Compound  Symmetry  Theory  Result
Sc₂Mg₂CuAgAu₂  P4̄m2  DFT (r2SCAN)  energy above hull (E_hull) 16 meV per atom; E_coh 3.65 eV atom⁻¹; electronic density of states at the Fermi level N(EF) 0.52 per eV per atom; unrenormalised electronic heat capacity coefficient 9.84 mJ/(mol K²); theoretical density 8.18 g/cc; SOC-corrected formation energy -0.538 eV atom⁻¹
LaZrNi₂As₂  P3̄m1  DFT (r2SCAN)  energy above hull (E_hull) 50 meV per atom; E_coh 5.17 eV atom⁻¹; electronic density of states at the Fermi level N(EF) 0.66 per eV per atom; unrenormalised electronic heat capacity coefficient 9.30 mJ/(mol K²); theoretical density 7.55 g/cc
La₂RhAuCd₄  Amm2  DFT (r2SCAN)  energy above hull (E_hull) 0.0 meV per atom; E_coh 3.20 eV atom⁻¹; electronic density of states at the Fermi level N(EF) 0.42 per eV per atom; unrenormalised electronic heat capacity coefficient 7.92 mJ/(mol K²); theoretical density 9.02 g/cc; SOC-corrected formation energy -0.581 eV atom⁻¹
Sr3Ca2Sb3  P63/mcm  r2SCAN+rVV10  energy above hull (E_hull) 15 meV per atom; E_coh 3.53 eV atom⁻¹; electronic density of states at the Fermi level N(EF) 0.016 per eV per atom; unrenormalised electronic heat capacity coefficient 0.32 mJ/(mol K²); theoretical density 4.37 g/cc; SOC-corrected formation energy -1.197 eV atom⁻¹
Tl3CoBr6  Cmc21  r2SCAN+U+rVV10  energy above hull (E_hull) 99 meV per atom; electronic density of states at the Fermi level N(EF) 0.59 per eV per atom; unrenormalised electronic heat capacity coefficient 13.8 mJ/(mol K²); theoretical density 5.68 g/cc; SOC-corrected formation energy -0.661 eV atom⁻¹
InGa₂Te₄  P4̄2m  r2SCAN+rVV10  energy above hull (E_hull) 104 meV per atom; E_coh 2.98 eV atom⁻¹; electronic density of states at the Fermi level N(EF) 0.37 per eV per atom; unrenormalised electronic heat capacity coefficient 6.16 mJ/(mol K²); theoretical density 5.52 g/cc; SOC-corrected formation energy -0.298 eV atom⁻¹
Ba2Zr2O5  Imma  DFT (r2SCAN)  energy above hull (E_hull) 102 meV per atom; E_coh 6.52 eV atom⁻¹; electronic density of states at the Fermi level N(EF) 0.05 per eV per atom; unrenormalised electronic heat capacity coefficient 0.99 mJ/(mol K²); theoretical density 5.96 g/cc
Fe14CoRu  Cmmm  DFT (r2SCAN)  energy above hull (E_hull) 13 meV per atom; E_coh 4.79 eV atom⁻¹; electronic density of states at the Fermi level N(EF) 0.65 per eV per atom; unrenormalised electronic heat capacity coefficient 24.6 mJ/(mol K²); theoretical density 8.21 g/cc
Ru₂AlGe  P4/mmm  DFT (r2SCAN)  energy above hull (E_hull) 15 meV per atom; E_coh 5.52 eV atom⁻¹; electronic density of states at the Fermi level N(EF) 0.48 per eV per atom; unrenormalised electronic heat capacity coefficient 4.52 mJ/(mol K²); theoretical density 9.38 g/cc
Ca2Ag3Sn5  Cmc21  DFT (r2SCAN)  energy above hull (E_hull) 79 meV per atom; E_coh 3.17 eV atom⁻¹; electronic density of states at the Fermi level N(EF) 0.39 per eV per atom; unrenormalised electronic heat capacity coefficient 9.1 mJ/(mol K²); theoretical density 6.72 g/cc; SOC-corrected formation energy -0.261 eV atom⁻¹
NiBr₃  R3̄  r2SCAN+U+rVV10  energy above hull (E_hull) 163 meV per atom; electronic density of states at the Fermi level N(EF) 0.93 per eV per atom; unrenormalised electronic heat capacity coefficient 8.76 mJ/(mol K²); theoretical density 4.90 g/cc
CuGa₈  I4/mmm  DFT (r2SCAN)  energy above hull (E_hull) 161 meV per atom; E_coh 2.83 eV atom⁻¹; electronic density of states at the Fermi level N(EF) 0.30 per eV per atom; unrenormalised electronic heat capacity coefficient 6.39 mJ/(mol K²); theoretical density 6.87 g/cc
TiTa₁₄W  Cmmm  DFT (r2SCAN)  energy above hull (E_hull) 21 meV per atom; E_coh 7.75 eV atom⁻¹; electronic density of states at the Fermi level N(EF) 1.21 per eV per atom; unrenormalised electronic heat capacity coefficient 45.6 mJ/(mol K²); theoretical density 16.1 g/cc; SOC-corrected formation energy -0.003 eV atom⁻¹
Y₃Cu₄Si₄  Immm  DFT (r2SCAN)  energy above hull (E_hull) 13 meV per atom; E_coh 4.91 eV atom⁻¹; electronic density of states at the Fermi level N(EF) 0.20 per eV per atom; unrenormalised electronic heat capacity coefficient 5.2 mJ/(mol K²); theoretical density 5.71 g/cc
Ba₆IrPdAg₂  R3  DFT (r2SCAN)  energy above hull (E_hull) 74 meV per atom; E_coh 3.17 eV atom⁻¹; electronic density of states at the Fermi level N(EF) 0.74 per eV per atom; unrenormalised electronic heat capacity coefficient 17.3 mJ/(mol K²); theoretical density 5.25 g/cc; SOC-corrected formation energy -0.232 eV atom⁻¹
Ni₆IrZn  P4/mmm  DFT (r2SCAN)  energy above hull (E_hull) 9 meV per atom; E_coh 4.62 eV atom⁻¹; electronic density of states at the Fermi level N(EF) 0.78 per eV per atom; unrenormalised electronic heat capacity coefficient 14.64 mJ/(mol K²); theoretical density 11.18 g/cc; SOC-corrected formation energy -0.063 eV atom⁻¹
Y₂RhAu  P4/mmm  DFT (r2SCAN)  energy above hull (E_hull) 55 meV per atom; E_coh 5.14 eV atom⁻¹; electronic density of states at the Fermi level N(EF) 0.56 per eV per atom; unrenormalised electronic heat capacity coefficient 5.28 mJ/(mol K²); theoretical density 9.22 g/cc; SOC-corrected formation energy -0.874 eV atom⁻¹
Ba₂Pd₄Sn₃Bi  P4̄m2  DFT (r2SCAN)  energy above hull (E_hull) 25 meV per atom; E_coh 3.99 eV atom⁻¹; electronic density of states at the Fermi level N(EF) 0.54 per eV per atom; unrenormalised electronic heat capacity coefficient 12.8 mJ/(mol K²); theoretical density 8.38 g/cc; SOC-corrected formation energy -0.720 eV atom⁻¹
HfMn  Fd3̄m  DFT (r2SCAN)  energy above hull (E_hull) 13 meV per atom; E_coh 4.93 eV atom⁻¹; electronic density of states at the Fermi level N(EF) 0.72 per eV per atom; unrenormalised electronic heat capacity coefficient 3.38 mJ/(mol K²); theoretical density 11.03 g/cc; SOC-corrected formation energy -0.136 eV atom⁻¹
ZrRhPtGa  I4̄m2  DFT (r2SCAN)  energy above hull (E_hull) 61 meV per atom; E_coh 5.87 eV atom⁻¹; electronic density of states at the Fermi level N(EF) 0.14 per eV per atom; unrenormalised electronic heat capacity coefficient 1.32 mJ/(mol K²); theoretical density 11.95 g/cc; SOC-corrected formation energy -0.946 eV atom⁻¹
Ba₃SrAu₄  Im3̄m  DFT (r2SCAN)  energy above hull (E_hull) 39 meV per atom; E_coh 3.46 eV atom⁻¹; electronic density of states at the Fermi level N(EF) 0.76 per eV per atom; unrenormalised electronic heat capacity coefficient 14.24 mJ/(mol K²); theoretical density 8.69 g/cc; SOC-corrected formation energy -0.742 eV atom⁻¹
Rh₂Pd₃Pt₂  C2/m  DFT (r2SCAN)  energy above hull (E_hull) 36 meV per atom; E_coh 4.93 eV atom⁻¹; electronic density of states at the Fermi level N(EF) 1.00 per eV per atom; unrenormalised electronic heat capacity coefficient 16.59 mJ/(mol K²); theoretical density 14.64 g/cc; SOC-corrected formation energy 0.007 eV atom⁻¹
Zr₄SbAsP₂  P6̄m2  DFT (r2SCAN)  energy above hull (E_hull) 3 meV per atom; E_coh 5.76 eV atom⁻¹; electronic density of states at the Fermi level N(EF) 0.25 per eV per atom; unrenormalised electronic heat capacity coefficient 4.72 mJ/(mol K²); theoretical density 6.36 g/cc; SOC-corrected formation energy -1.392 eV atom⁻¹
MnCo₄Al₃  Pmmm  DFT (r2SCAN)  energy above hull (E_hull) 20 meV per atom; E_coh 4.54 eV atom⁻¹; electronic density of states at the Fermi level N(EF) 0.33 per eV per atom; unrenormalised electronic heat capacity coefficient 6.16 mJ/(mol K²); theoretical density 6.71 g/cc
ZrHg₂In  P4/mmm  DFT (r2SCAN)  energy above hull (E_hull) 0.0 meV per atom; E_coh 2.50 eV atom⁻¹; electronic density of states at the Fermi level N(EF) 0.35 per eV per atom; unrenormalised electronic heat capacity coefficient 3.28 mJ/(mol K²); theoretical density 11.77 g/cc; SOC-corrected formation energy -0.292 eV atom⁻¹
Cu₂InF₆  C2/m  DFT (r2SCAN)  energy above hull (E_hull) 112 meV per atom; E_coh 3.77 eV atom⁻¹; electronic density of states at the Fermi level N(EF) 0.37 per eV per atom; unrenormalised electronic heat capacity coefficient 7.83 mJ/(mol K²); theoretical density 5.13 g/cc
ZrTa₂B₆  P6/mmm  DFT (r2SCAN)  energy above hull (E_hull) 38 meV per atom; E_coh 7.34 eV atom⁻¹; electronic density of states at the Fermi level N(EF) 0.24 per eV per atom; unrenormalised electronic heat capacity coefficient 5.04 mJ/(mol K²); theoretical density 10.11 g/cc; SOC-corrected formation energy -0.808 eV atom⁻¹
LaZnSbS  R-3m  r2SCAN+rVV10  energy above hull (E_hull) 66 meV per atom; E_coh 4.27 eV atom⁻¹; electronic density of states at the Fermi level N(EF) 0.011 per eV per atom; unrenormalised electronic heat capacity coefficient 0.12 mJ/(mol K²); theoretical density 5.59 g/cc; SOC-corrected formation energy -1.319 eV atom⁻¹
CaAu6Al4  P-6m2  DFT (r2SCAN)  energy above hull (E_hull) 47 meV per atom; E_coh 3.87 eV atom⁻¹; electronic density of states at the Fermi level N(EF) 0.31 per eV per atom; unrenormalised electronic heat capacity coefficient 7.9 mJ/(mol K²); theoretical density 11.06 g/cc; SOC-corrected formation energy -0.521 eV atom⁻¹
SrGa₂Sn₂  I4/mmm  DFT (r2SCAN)  energy above hull (E_hull) 113 meV per atom; E_coh 3.11 eV atom⁻¹; electronic density of states at the Fermi level N(EF) 0.35 per eV per atom; unrenormalised electronic heat capacity coefficient 4.10 mJ/(mol K²); theoretical density 5.78 g/cc; SOC-corrected formation energy -0.307 eV atom⁻¹
Ca₃Pd₄P₄  Immm  DFT (r2SCAN)  energy above hull (E_hull) 29 meV per atom; E_coh 4.32 eV atom⁻¹; electronic density of states at the Fermi level N(EF) 0.46 per eV per atom; unrenormalised electronic heat capacity coefficient 11.9 mJ/(mol K²); theoretical density 5.53 g/cc
Ti₈ZnSb₂  C2/m  DFT (r2SCAN)  energy above hull (E_hull) 85 meV per atom; E_coh 4.29 eV atom⁻¹; electronic density of states at the Fermi level N(EF) 0.66 per eV per atom; unrenormalised electronic heat capacity coefficient 17.1 mJ/(mol K²); theoretical density 5.83 g/cc; SOC-corrected formation energy -0.286 eV atom⁻¹